ScPdPtCu [I-4m2] by r2SCAN meta-GGA → imaginary dielectric function ε$_2$ (interband only) at 3 eV 16, imaginary dielectric function ε$_2$ (interband only) at 5 eV 10
beta-PbO [No. 57], lanthanum atom occupying a lead lattice site (La$_{\mathrm{Pb}}$), at the chemical potential limit most favorable to the defect by r²SCAN+rVV10 with HSE06 band edges → ΔE$_f$(q = +1) with the Fermi energy at the VBM -0.79 eV, ΔE$_f$(q = 0) with the Fermi energy at the VBM 2.17 eV, ΔE$_f$(q = -1) with the Fermi energy at the VBM 5.42 eV
C$_8$H$_{12}$N$_6$O$_7$ [No. 4] by r²SCAN+rVV10 → average electron effective mass 13.00 m₀
SrRhAl2 [Cmcm] by r2SCAN meta-GGA → mean Sr Bader volume 20.6 Å^3, mean Rh Bader volume 36.6 Å^3, mean Al Bader volume 15.6 Å^3
Pb$_2$HgI$_4$ [No. 166] by r²SCAN shifted to the HSE06 gap+SOC → calculated absorption threshold measured from the band-gap energy 0.08 eV, direct absorption edge (α = 10 μm⁻¹) 2.59 eV, direct absorption coefficient at 589 nm 2.5 per μm, ideal PCE at 0.5 μm absorber thickness (direct transitions only) 25.7 %
Cd$_5$Hg$_2$Se$_7$ [No. 160] by Stillinger-Weber (force field) → elastic stiffness c44 24.70 GPa, Poisson's ratio (Hill) 0.281, longitudinal sound velocity v$_l$ (polycrystalline) 3.716 km/s, transverse elastic wave velocity in the polycrystal 2.052 km/s, θ$_D$ from elastic constants 224.7 K
SiAs2Te4 [R-3m] by r²SCAN+SOC (remark: The undoped crystal's own electrons and holes change the coefficient by 10 μV/K or more up to 10²⁰ per cm³ at 300 K, up to 10²⁰ at 600 K and up to 10²¹ at 900 K, and the second set's often at heavier doping and lower temperature too. Those values, of which some even have their sign reversed, hang on the overlap, and on giving electrons and holes the same relaxation time. r2SCAN can close a real gap. HSE06 gives these bands a gap of 0.02 eV) → S (undoped, 600 K) -4 μV/K, S (undoped, 900 K) -22 μV/K
TiNbNi$_2$ [No. 6], nonmagnetic calculation by r2SCAN meta-GGA → mass density 7.90 g/cc, crystal binding energy relative to isolated atoms 5.41 eV atom⁻¹, DOS(E$_F$) 0.886 per eV per atom
CsAcMnS4 [P21/m] by r²SCAN+rVV10 → abs(C$_Q$) for Mn 35.0 MHz, Mn NQR frequency ν$_{NQR}$ (highest line) 9.37 MHz, actinium electric field gradient (V$_{zz}$) 14.6 ×10²¹ V/m², asymmetry parameter η of the Ac EFG tensor 0.87
PdSnSe4 [C2/m], sheet, 1 layer by r²SCAN+D3(BJ) → energy of cleavage 0.43 J m⁻²
Ba$_2$Sr$_3$Al$_9$ [No. 166] by r2SCAN meta-GGA → plasma frequency 2.93 eV, rms band velocity at the Fermi level 4.05 ×10⁵ m/s, ρ$_0$ × λ 25.2 ×10⁻¹⁶ Ω m², ω$_p$,min 1.58 eV, maximum plasma energy ħω_p 3.40 eV, ρ$_{0λ}$ along the best axis 19.2 ×10⁻¹⁶ Ω m²
Fe2CuGe2 [Pmma] by r2SCAN meta-GGA → copper electric field gradient (V$_{zz}$) 4.32 ×10²¹ V/m², asymmetry parameter η of the Cu EFG tensor 0.02, abs(C$_Q$) for Cu 23.0 MHz, Cu NQR frequency ν$_{NQR}$ (highest line) 11.5 MHz